When Ni$_{12}$Y$_{2}$As$_{7}$ [No. 174] is calculated with r2SCAN+rVV10, the density is 8.29 g/cm³, the energy above competing phases is -8 meV/atom, the cohesive energy is 4.81 eV/atom and the states at Fermi level is 0.51 per eV per atom.

We ran DFT (r2SCAN) on Pd3Al2 [I4/mmm] and found that its density is 8.67 g/cm³, its energy above competing phases is 18 meV/atom, its cohesive energy is 4.75 eV/atom and its states at Fermi level is 0.30 per eV per atom.

When Li2ZnCl2Br2 [Cmmm] is calculated with DFT (r2SCAN), the density is 3.508 g/cm³, the mean distance to the nearest neighbour is 2.562 Å, the lattice constant a is 7.320 Å, the lattice constant b is 10.91 Å, the lattice constant c is 3.673 Å and the mean distance from the Zn site to its 6 nearest neighbours is 2.563 Å.

We ran DFT (r2SCAN) on Hf4TiSn3O16 [P1] and found that its density is 8.03 g/cm³, its energy above competing phases is 34 meV/atom and its cohesive energy is 6.54 eV/atom.

When Zr$_{2}$Ca$_{3}$O$_{4}$ [No. 164] is calculated with DFT (r2SCAN), the density is 4.68 g/cm³, the cohesive energy is 5.98 eV/atom and the states at Fermi level is 0.152 per eV per atom.

When BiB4N4 [P-3] is calculated with vdW-DF3-opt2, the density is 4.68 g/cm³, the energy above competing phases is 21 meV/atom and the states at Fermi level is 0.02 per eV per atom.

When Sc3C2 [C2/m] is calculated with DFT (r2SCAN), the density is 3.30 g/cm³, the energy above competing phases is 41 meV/atom, the cohesive energy is 6.04 eV/atom and the states at Fermi level is 0.08 per eV per atom.

We ran DFT (r2SCAN) on Ga$_{3}$Y$_{5}$N$_{8}$ [No. 21] and found that its density is 6.129 g/cm³, its mean distance to the nearest neighbour is 2.187 Å, its lattice constant a is 6.782 Å, its lattice constant b is 9.006 Å, its lattice constant c is 6.793 Å and its mean distance from the Y site to its 6 nearest neighbours is 2.388 Å.

We ran r2SCAN+rVV10 on In$_{14}$Te$_{86}$ glass (remark: a learned potential made the glass) and found that its density is 5.80 g/cm³.

We ran DFT (r2SCAN) on Sr7Sn23Sb2O32 [P1] and found that its density is 5.67 g/cm³, its energy above competing phases is 114 meV/atom and its cohesive energy is 4.59 eV/atom.

We ran DFT (r2SCAN) on Bi$_{3}$PbPt$_{4}$HfY$_{3}$ [No. 111] and found that its density is 11.66 g/cm³, its energy above competing phases is 17 meV/atom, its cohesive energy is 5.32 eV/atom and its states at Fermi level is 0.01 per eV per atom.

When Ta$_{2}$Sr$_{3}$O$_{8}$ [No. 88] is calculated with DFT (r2SCAN), the density is 6.64 g/cm³, the energy above competing phases is 66 meV/atom and the cohesive energy is 6.63 eV/atom.

When AgCuP$_{4}$ [No. 7] is calculated with DFT (r2SCAN), the density is 4.61 g/cm³ and the cohesive energy is 3.47 eV/atom.

When V$_{3}$Ba$_{2}$O$_{9}$ [No. 4] is calculated with DFT (r2SCAN), the density is 4.54 g/cm³, the energy above competing phases is 3 meV/atom and the cohesive energy is 6.08 eV/atom.

When C$_{4}$H$_{12}$N$_{2}$O$_{13}$Si$_{6}$ [No. 15] is calculated with r2SCAN+rVV10, the density is 2.12 g/cm³.

When Fe$_{2}$BaN$_{2}$ [No. 72] (without spin polarization) is calculated with DFT (r2SCAN), the density is 5.59 g/cm³, the cohesive energy is 4.42 eV/atom and the states at Fermi level is 0.521 per eV per atom.

We ran DFT (r2SCAN) on AlNb$_{4}$C$_{2}$ [No. 194] and found that its density is 6.98 g/cm³, its cohesive energy is 6.97 eV/atom and its states at Fermi level is 0.253 per eV per atom.

When CuSrSeF [No. 129] is calculated with DFT (r2SCAN), the density is 5.71 g/cm³, the energy above competing phases is -14 meV/atom and the cohesive energy is 4.53 eV/atom.

When AlCoMn [No. 74] is calculated with DFT (r2SCAN), the density is 5.84 g/cm³, the cohesive energy is 4.09 eV/atom and the states at Fermi level is 0.632 per eV per atom.

We ran DFT (r2SCAN) on Lu$_{2}$Pb$_{2}$O$_{7}$ [No. 227] and found that its density is 9.89 g/cm³, its energy above competing phases is 53 meV/atom and its cohesive energy is 5.36 eV/atom.

When Ga$_{2}$Cu$_{2}$YBa [No. 164] is calculated with DFT (r2SCAN), the density is 5.975 g/cm³, the mean distance to the nearest neighbour is 2.816 Å, the lattice constant a is 4.493 Å, the lattice constant c is 7.832 Å and the mean distance from the Ga site to its 3 nearest neighbours is 2.595 Å.

When Ni$_{6}$Sc$_{4}$SiGe [No. 164] is calculated with DFT (r2SCAN), the density is 6.309 g/cm³, the mean distance to the nearest neighbour is 2.526 Å, the lattice constant a is 4.983 Å, the lattice constant c is 7.745 Å, the mean distance from Si to its 6 nearest neighbours is 2.389 Å and the mean distance from Ge to its 6 nearest neighbours is 2.457 Å.

We ran r2SCAN+rVV10 on indium(II) sulfide [No. 225] and found that its density is 5.53 g/cm³, its energy above competing phases is 146 meV/atom, its cohesive energy is 3.42 eV/atom and its states at Fermi level is 0.50 per eV per atom. As measured, InS (Pnnm) has a density of 5.18 g/cm³.

When CaZn4S4Se [R3m] is calculated with DFT (r2SCAN), the density is 3.815 g/cm³, the mean distance to the nearest neighbour is 2.380 Å, the lattice constant a is 3.936 Å, the lattice constant c is 49.52 Å and the mean distance from the Ca site to its 4 nearest neighbours is 2.636 Å.

We ran r2SCAN+U+rVV10 on CoZn$_{2}$F$_{6}$ [No. 60] and found that its density is 4.97 g/cm³ and its energy above competing phases is 7 meV/atom.

When LaMoN3 [Ama2] is calculated with hybrid DFT (HSE06), the density is 5.710 g/cm³, the mean distance to the nearest neighbour is 1.966 Å, the lattice constant a is 3.944 Å, the lattice constant b is 14.25 Å, the lattice constant c is 5.731 Å and the mean distance from the La site to its 6 nearest neighbours is 2.538 Å.

When Ba$_{6}$Si$_{2}$Sb [No. 71] is calculated with DFT (r2SCAN), the density is 4.50 g/cm³.

We ran r2SCAN+rVV10 on 86.4ZrO$_{2}$–13.6Y$_{2}$O$_{3}$ glass (mol%) (remark: a learned potential made the glass) and found that its density is 5.378 g/cm³, its Young's modulus is 132.791 GPa, its mean coordination of the cations is 6.564, its mean bond length is 2.176 Å and its formation energy is -3.717 eV/atom.

We ran r2SCAN+rVV10 on In$_{8}$Te$_{12}$S$_{3}$ [No. 15] and found that its density is 5.69 g/cm³, its energy above competing phases is -12 meV/atom and its cohesive energy is 3.09 eV/atom.

We ran DFT (r2SCAN) on MgSrSi$_{3}$ [No. 119] and found that its density is 3.090 g/cm³, its mean distance to the nearest neighbour is 2.736 Å, its lattice constant a is 4.515 Å, its lattice constant c is 10.34 Å and its mean distance from the Si site to its first shell of neighbours is 2.605 Å.

When 74.2TiO$_{2}$–25.8Ta$_{2}$O$_{5}$ glass (mol%) is calculated with r2SCAN+rVV10 (remark: a learned potential made the glass), the density is 5.683 g/cm³, the Young's modulus is 100.119 GPa, the mean coordination of the cations is 5.593, the mean bond length is 1.945 Å and the formation energy is -3.162 eV/atom.

When Ag$_{2}$SrGeS$_{4}$ [No. 23] is calculated with r2SCAN+rVV10, the density is 4.73 g/cm³, the energy above competing phases is -23 meV/atom and the cohesive energy is 3.97 eV/atom. As measured, Ag2SrGeS4 (tetragonal, I-42m) has a density of 4.688 g/cm³ (calculated from X-ray cell).